Calculated properties

At the r²SCAN level, the (131) surface of LaNi2Si (space group Cmcm) (remark: on (131), next to La and Ni) shows a final-state energy for H2O dissociation onto adjacent sites (r2SCAN) of -2.54 eV.